Computed values

We ran PBEsol on Cs1 H2 I1 (No. 59) and found that its cell volume V (8 atoms) is 237.7 Å³.

We ran PBEsol on zircon-type ScPO4 and found that its cell volume V is 251.0 Å³ and its number of atoms in the cell is 24.

We ran PBEsol on Au2 Ge1 Mg1 S3 Se1 (No. 8) and found that its cell volume V is 351.5 Å³ and its number of formula units Z is 2.

We ran PBEsol on rock-salt YN (Fm-3m) and found that its cell volume V (8 atoms) is 114.0 Å³.

We ran r2SCAN on Ba5 Cs1 Nb3 O18 Ta3 (No. 25) and found that its cell volume V is 413.7 Å³, its number of formula units Z is 1 and its volume per atom is 13.79 Å³.

When Al1 Ca1 Cl4 F2 In1 (No. 5) is calculated with LDA, the cell volume V (Z = 2) is 404.7 Å³.

When In2 Sb1 Ti5 (No. 139) is calculated with PET-OMAD-S (machine-learned potential), the cell volume V is 285.2 Å³ and the number of formula units Z is 2.

We ran r2SCAN on In2 La1 Pd5 (No. 139) and found that its cell volume V is 290.7 Å³, its number of atoms in the cell is 16 and its volume per atom is 18.17 Å³.

We ran r2SCAN on Fe3 Si2 V1 (No. 12) and found that its cell volume V (Z = 2) is 129.4 Å³.

When Mn1 S2 Te2 Zn3 (No. 166) is calculated with PET-OMat-S (machine-learned potential), the cell volume V (hexagonal axes, 24 atoms) is 490.5 Å³.

We ran MACE-MPA-0 (machine-learned potential) on As2 Eu1 Sb2 Sr1 (No. 6) and found that its cell volume V is 168.7 Å³, its number of formula units Z is 1 and its volume per atom is 28.12 Å³.

When Pu1 Zn2 (No. 227) is calculated with HSE06, the cell volume V (24 atoms) is 470.1 Å³ and the volume per atom is 19.59 Å³.

When TiIrAl2 (Cmmm) is calculated with HSE06, the cell volume V (8 atoms) is 118.3 Å³ and the volume per atom is 14.79 Å³.

We ran MS1 on Al2 Co1 Ir1 (No. 225) and found that its cell volume V is 199.4 Å³, its number of atoms in the cell is 16 and its volume per atom is 12.46 Å³.

We ran r2SCAN on Al1 Ce2 Ge6 (No. 12) and found that its cell volume V is 769.7 Å³ and its number of atoms in the cell is 36.

We ran WC on Cl6 Sr1 Ti1 (No. 166) (remark: doubtful: it relaxed to a cell whose proportions differ from the given one's by over 8%) and found that its cell volume V (hexagonal axes) is 932.8 Å³ and its number of formula units Z is 3.

When Cs11 Lu5 O49 W12 (No. 160) is calculated with r2SCAN, the cell volume V (hexagonal axes, 231 atoms) is 4669 Å³ and the volume per atom is 20.21 Å³.

When Ga1 O6 Os1 Sr2 (No. 166) is calculated with r2SCAN+rVV10, the cell volume V (hexagonal axes) is 716.4 Å³ and the number of formula units Z is 6.

When Mo4 Ta4 W3 (No. 12) is calculated with PET-OMAD-S (machine-learned potential), the cell volume V is 355.9 Å³, the number of formula units Z is 2 and the volume per atom is 16.18 Å³.

We ran r2SCAN on Al1 N4 P1 Zn2 (No. 82) and found that its cell volume V (16 atoms) is 165.7 Å³ and its volume per atom is 10.36 Å³.

We ran LDA on AgScGeS4 (I-4) (remark: doubtful: it relaxed to a cell whose proportions differ from the given one's by over 8%) and found that its cell volume V is 315.7 Å³ and its number of formula units Z is 2.

When In1 S4 Sn2 Tl1 (No. 12) is calculated with r2SCAN+rVV10, the cell volume V (16 atoms) is 389.4 Å³.

We ran PBEsol on O2 Sr1 (No. 139) and found that its cell volume V is 81.68 Å³ and its number of atoms in the cell is 6.

When B6 Hf2 Si1 (No. 191) is calculated with MS2, the cell volume V is 86.63 Å³ and the number of formula units Z is 1.

We ran MEAM (force field) on Pt2 Ti1 (No. 71) and found that its cell volume V is 92.81 Å³ and its number of atoms in the cell is 6.

We ran PET-OMAD-S (machine-learned potential) on Au1 Ca1 La1 Zn1 (No. 216) and found that its cell volume V (16 atoms) is 390.7 Å³.

We ran r2SCAN on Au1 Sb1 Sn1 (No. 61) and found that its cell volume V is 606.7 Å³ and its number of formula units Z is 8.

We ran r2SCAN on Al9 Mg2 Ni3 (No. 15) and found that its cell volume V is 834.4 Å³, its number of atoms in the cell is 56 and its volume per atom is 14.90 Å³.

We ran r2SCAN+D4 on Te1 Zn1 and found that its cell volume V is 225.8 Å³ and its number of formula units Z is 4.

When NbV2Se4 (C2/m) is calculated with r2SCAN, the cell volume V is 282.9 Å³, the number of atoms in the cell is 14 and the volume per atom is 20.21 Å³.

When Ag3 Cs1 Gd2 Te5 (No. 63) is calculated with r2SCAN, the cell volume V is 1409 Å³ and the number of formula units Z is 4.

We ran HSE12s on Cu8 Ru1 (No. 139) and found that its cell volume V (Z = 2) is 221.4 Å³.